First-principles data

compound, space group, functional, result
KNaTe, P-62m, hybrid DFT (HSE06), conventional cell volume 307.7 Å³; number of formula units Z 3
CuFeO2, Pna21, hybrid DFT (HSE06), volume of the unit cell 191.7 Å³; number of formula units Z 4
HfSi5Mo2Ru4, I4/mmm, r2SCAN+SOC, cell volume 325.3 Å³; number of formula units Z 2
Li6Mn2O7, C2/c, r2SCAN+U, volume of the conventional unit cell 505.8 Å³; number of atoms in the cell 60